crystal & symmetry & functional & vib. free energy (50 K) [meV atom⁻¹] & vib. free energy (100 K) [meV atom⁻¹] & vib. free energy (200 K) [meV atom⁻¹] & vib. free energy (298 K) [meV atom⁻¹] & vib. free energy (600 K) [meV atom⁻¹] & vib. free energy (1000 K) [meV atom⁻¹] \\
\hline
ScAsS3 & Pnma & r2SCAN+rVV10 & 40 & 37 & 22 & -4 & -122 & -337 \\
YAgO2 & P63/mmc & r²SCAN & 51 & 48 & 32 & 8 & -103 & -308 \\
CaCu2Ge2 & I4/mmm & r²SCAN & 29 & 25 & 5 & -26 & -164 & -407 \\
hexagonal Li3P & P63/mmc & r²SCAN & 57 & 55 & 47 & 30 & -59 & -235 \\
GeIrTe & P21/c & r²SCAN & 31 & 28 & 10 & -19 & -151 & -385 \\
CrVMoO$_{7}$ & P$\bar{1}$ & r2SCAN+U & 77 & 75 & 66 & 50 & -33 & -197 \\
VAl$_{10}$ & Fd$\bar{3}$m & r²SCAN & 46 & 44 & 33 & 12 & -92 & -288 \\
CsNa$_{2}$Be$_{6}$(BO$_{3}$)$_{5}$ & C2 & r²SCAN & 111 & 109 & 103 & 91 & 27 & -105 \\
Ag$_{3}$GeF$_{7}$ & Cm & r²SCAN & 44 & 38 & 19 & -10 & -139 & -367 \\
Rb2Pt(CN)4 & Imma & r²SCAN & 87 & 82 & 64 & 38 & -78 & -283 \\
VMo$_{3}$Se$_{8}$ & P$\bar{6}$m2 & r2SCAN+rVV10 & 37 & 34 & 19 & -7 & -127 & -345 \\
CsV$_{3}$O$_{6}$(SeO$_{3}$)$_{2}$ & P6$_{3}$ & r²SCAN & 73 & 71 & 61 & 43 & -44 & -214 \\
D03 TaW$_{3}$ & - & r²SCAN & 30 & 27 & 9 & -20 & -151 & -385 \\
Cs$_{5}$AuBr$_{4}$ & I4/mmm & r2SCAN+rVV10 & 7 & -6 & -49 & -105 & -320 & -665 \\
leonardsenite (MgAlF$_{5}$·2H$_{2}$O) & - & r²SCAN & 143 & 142 & 135 & 122 & 52 & -88 \\
TmCoIn$_{5}$ & P4/mmm & r²SCAN & 21 & 15 & -11 & -49 & -209 & -481 \\